PdRh8Y3 (space group R3m) by r2SCAN → magnetisation 0.037 T, spin polarisation at Fermi level -23 %
PtHf3 (space group Pm-3n), cell parameters taken from Ti3Pt by SevenNet-l3i5 (machine-learned potential) → shear modulus (Hill average) 76.32 GPa, Young's modulus (Hill average) 215.4 GPa, elastic constant C11 558.4 GPa, elastic constant C12 325.9 GPa, elastic constant C44 57.22 GPa, Poisson's ratio (Hill average) 0.411
FeB-type hafnium monoboride (space group Pnma) by r2SCAN → plasma frequency 4.86 eV, rms Fermi velocity 5.62 ×10⁵ m/s, resistivity times mean free path 11.9 ×10⁻¹⁶ Ω m², lowest plasma frequency 3.88 eV, highest plasma frequency 6.37 eV, resistivity times mean free path along best axis 7.03 ×10⁻¹⁶ Ω m²
FeMnLaSi2 (space group I-4m2) by r2SCAN → plasma frequency 1.22 eV, rms Fermi velocity 2.34 ×10⁵ m/s, resistivity times mean free path 80.4 ×10⁻¹⁶ Ω m², lowest plasma frequency 1.03 eV, highest plasma frequency 1.31 eV, resistivity times mean free path along best axis 71.2 ×10⁻¹⁶ Ω m²
Zr3Mg (space group I4/mmm) by r2SCAN → states at the Fermi level per eV per atom of its element (Zr 4d) 0.81
BaMg3Pb2 (space group C2/m) by r2SCAN → states at Fermi level with spin-orbit coupling 0.36 per eV per atom
Sn2InBi3Se8 (space group C2/m), Mg_In defect, defect formation energy minimized over growth conditions by r2SCAN+rVV10 with HSE06 band edges → formation energy with Fermi level in mid gap 0.50 eV
Ti6In3Sc2S16 (space group R3m), (11-26)-oriented surface by r2SCAN → surface energy 0.49 J/m2